Simulation summary

CuGaTe2(110)/InP(110) interface by r2SCAN+rVV10 => work of separation 1.34 J/m², shortest distance across 2.22 Å, interface dipole 0.00784 eV
Sm2Ni2In (space group Cmmm, orthorhombic) by r²SCAN => reflectance (450 nm) 51 %, reflectance (550 nm) 54 %, reflectance (633 nm) 57 %, reflectance (650 nm) 57 %
Ba2SrS3 (space group P-3m1, trigonal) by RPA@r2SCAN => formation energy -2.51 eV/atom
SrMo2O5(SeO3)2 (space group P-1, triclinic) by r2SCAN+rVV10 => rms displacement along one axis at 298 K (Sr) 0.103 Å, rms displacement along one axis at 298 K (Mo) 0.083 Å, rms displacement along one axis at 298 K (Se) 0.088 Å, rms displacement along one axis at 298 K (O) 0.111 Å
CaScAlSiO6 (space group C2) by r²SCAN (remark: signs depend on the cell's orientation) => piezoelectric strain coefficient (d34) 1.0 pC/N, piezoelectric strain coefficient (d36) -1.1 pC/N
amorphous Sb19As11Te70 by r2SCAN+rVV10 (remark: a learned potential made the glass) => density 5.805 g/cm³, Young's modulus 20.881 GPa, mean coordination 2.533, mean bond length 2.837 Å, formation energy 0.058 eV/atom
CoNi2 (space group I4/mmm) by r²SCAN => width of hyperbolic range 0.00 eV, mean interband ε2 from 800 to 2500 nm 38
LaIrAl6 (space group P4/mmm, tetragonal), Ba_La, on 1 of 4 sublattice sites by optB88-vdW => density of states within about 0.4 eV of the Fermi level 0.337 states/eV per atom
monoclinic Rb2KYF6 by r²SCAN => mean on site force constant (Rb) 36 N/m, mean on site force constant (K) 57 N/m, mean on site force constant (Y) 302 N/m, mean on site force constant (F) 73 N/m
Pd2Zn (space group I4/mmm, tetragonal) by r²SCAN => colour CIELAB (L*) 82, colour CIELAB (a*) 0.00, colour CIELAB (b*) 7, colour CIELAB (C*) 7
NiHf2S4 (space group C2/m, monoclinic) by r²SCAN => nearest neighbours (Ni–S) 2.38 Å, nearest neighbours (Hf–S) 2.52 Å
Sc7Sb2Te2 (space group Imm2, orthorhombic) by r²SCAN => largest spin moment within a sphere 0.43 μB
RbH2PO3Se (space group Cm, monoclinic) by r²SCAN => field gradient Vzz (Rb) 2.41 ×10²¹ V/m², field gradient's asymmetry (Rb) 0.14, quadrupole coupling size (Rb) 7.77 MHz, highest NQR line (Rb) 3.90 MHz, field gradient Vzz (H) 2.45 ×10²¹ V/m², field gradient's asymmetry (H) 0.10
Ti3Ni2Pd2As4 (space group Pm, monoclinic) by r²SCAN => bulk modulus 144 GPa
Y3Pt2 (space group P-3m1) by r²SCAN => mean Bader basin volume (Y) 16.8 Å³, mean Bader basin volume (Pt) 36.4 Å³
RuAl2 (space group I4/mmm), (001) surface, 4.2 Å film by MACE-MPA-0 (machine-learned potential) => surface energy 1.72 J/m2